Simulation summary

According to r²SCAN with HSE06 band edges, Cu2InAlS4 (I-42m) has a p-type doping limit above the VBM of -0.20 eV and an n-type doping limit below the CBM of 0.24 eV. At the r²SCAN with HSE06 band edges level, LaYZn2As2O2 (No. 99) shows a p-type doping limit above the VBM of -0.44 eV and an n-type doping limit below the CBM of 0.54 eV. According to r²SCAN with HSE06 band edges, chalcopyrite GaAlAs2 (I-42d) has a p-type doping limit above the VBM of -0.52 eV and an n-type doping limit below the CBM of -0.07 eV. According to r²SCAN with HSE06 band edges, Y<sub>3</sub>O<sub>4</sub>Br (Cmcm) has a p-type doping limit above the VBM of 0.65 eV and an n-type doping limit below the CBM of -0.19 eV.